{"compound": "barium magnesium fluoride BaMg2F7", "space_group": "Cmmm, no. 65", "method": "r2SCAN", "Curie–Weiss temperature [K]": -4.1}
{"compound": "C14H8MnN8", "space_group": "C2/c, no. 15", "method": "r2SCAN+rVV10", "Curie–Weiss temperature [K]": -9.4}